Simulation summary

CdBiS2Cl in #12, (100)-oriented surface, film thickness 12.7 Å; r2SCAN+D3(BJ); CBM depth below vacuum 4.1 eV
Cd4ZnSSe4 in #160, (11-20)-oriented surface, film thickness 6.3 Å; HISS; CBM depth below vacuum 3.7 eV
InBP2 in #156, (11-20)-oriented surface, film thickness 5.4 Å; DFT (r2SCAN); CBM depth below vacuum 4.7 eV
Cs2In2(Te4O10)(TeO3)2 in #2, (11-1)-oriented surface, O-terminated, with O (out of CsO2), CsO (out of CsO2) and Te beneath, from the bulk band edges; DFT (r2SCAN); CBM depth below vacuum 2.6 eV
Ga7AlAs8 in #216, (110)-oriented surface, Ga4As4-terminated, with Ga3AlAs4 beneath, from the bulk band edges; hybrid DFT (HSE06); CBM depth below vacuum 3.9 eV
perovskite YRuO3, (100)-oriented surface, terminated by 2 O, with Y beneath, from the bulk band edges; hybrid DFT (HSE06); CBM depth below vacuum 3.3 eV
orthorhombic AgGaS2, (100)-oriented surface, S-terminated, with Ag beneath, from the bulk band edges; DFT (r2SCAN); CBM depth below vacuum 4.6 eV
CsCN7 in #19, (001)-oriented surface, N-terminated, with N beneath, from the bulk band edges; hybrid DFT (HSE06); CBM depth below vacuum 2.3 eV
MgZnTe2 in #160, (10-14)-oriented surface, terminated by a half-occupied layer of MgZn, with Te beneath, from the bulk band edges; r2SCAN+rVV10; CBM depth below vacuum 4.2 eV
AgBS2, thin (001)-oriented layer, ~9 Å thick, indexed on the ordered crystal's axes, outermost S replaced by Te; DFT (PBEsol); CBM depth below vacuum 4.1 eV
Mg2SeS in #166, (10-11)-oriented surface, terminated by a half-occupied layer of S, with Mg beneath, from the bulk band edges; hybrid DFT (HSE06); CBM depth below vacuum 3.4 eV
Ga2Si2P3Br3, two-dimensional crystal; hybrid DFT (HSE06) (remark: doubtful); CBM depth below vacuum 3.5 eV
Hg2SnSe4 in #82, (110)-oriented surface, terminated by a half-occupied layer of Se, with Hg beneath, from the bulk band edges; hybrid DFT (HSE06); CBM depth below vacuum 5.0 eV
CuWO4 in #2, (221)-oriented surface, terminated by 2 O, with CuO beneath, from the bulk band edges; hybrid DFT (HSE06); CBM depth below vacuum 4.8 eV
BeP2 in #15, (001)-oriented surface, BeP-terminated, with 2 P beneath, from the bulk band edges; DFT (r2SCAN); CBM depth below vacuum 3.9 eV
rocksalt ScN, (100)-oriented surface, ScN-terminated, with ScN beneath, from the bulk band edges; hybrid DFT (HSE06); CBM depth below vacuum 3.2 eV
Na3BeAlSi2O8 in #18, (001)-oriented surface, BeO2-terminated, with 2 Na beneath, from the bulk band edges; DFT (r2SCAN); CBM depth below vacuum 1.1 eV
YZr4O9 in P1, (10-1) surface, ending in 4 O over Zr, from the bulk band edges; DFT (r2SCAN); CBM depth below vacuum 2.6 eV
ZrSnS3Se in #31, two-dimensional crystal, layer count 5; HSE06+D3 (remark: doubtful); CBM depth below vacuum 6.0 eV
MgMnSe2 in #115, (001)-oriented surface, terminated by a half-occupied layer of Mg, with Se beneath, from the bulk band edges; hybrid DFT (HSE06); CBM depth below vacuum 4.4 eV
SrCrF4 in I4/mcm, (101) surface, ending in F over Sr, from the bulk band edges; hybrid DFT (HSE06); CBM depth below vacuum 0.3 eV
CaPb2Br6, S replacing Br (SBr) (next to 3 Pb) in a sheet, 1/18 substitution; DFT (LDA); CBM depth below vacuum 6.5 eV
Ba2Ta6O15(TeO3)2 in C2/m, (111) surface, ending in O over O, Te, O, Ba and O, from the bulk band edges; DFT (r2SCAN); CBM depth below vacuum 4.0 eV
Cu4CdZnSn2S8 in #111, (102)-oriented surface, Cu2CdSnS4-terminated, with S beneath, from the bulk band edges; DFT (r2SCAN); CBM depth below vacuum 5.1 eV